formula  space group  system  theory  remark  highest Γ-point phonon frequency [1/cm]
Co2IrLa  C2/m, No. 12  -  GGA-PBEsol  doubtful: it relaxed to a cell whose proportions differ from the given one's by over 8%; without LO-TO splitting  261
BaAs2F12  Pm-3m, No. 221  -  r²SCAN  has imaginary modes; without LO-TO splitting  773
Rb2PdSe2  Immm  -  r²SCAN+rVV10  without LO-TO splitting  233
Zr3Sn  I4/mmm, No. 139  -  PET-MAD-S 1.6 (machine-learned potential)  without LO-TO splitting  220
InAg3Sr2  Cm, No. 8  under an applied pressure of 2 GPa  PET-MAD-S 1.6 (machine-learned potential)  without LO-TO splitting  152
SnSc2Se  R-3m, No. 166  -  r²SCAN  doubtful: it relaxed to a cell whose proportions differ from the given one's by over 8%; without LO-TO splitting  240
ordered AgIn0.5Ga0.5O2  Pnnm, No. 58  -  GGA-PBEsol  without LO-TO splitting  660
Cr5O12  Pbcn, No. 60  -  r²SCAN+U  without LO-TO splitting  1102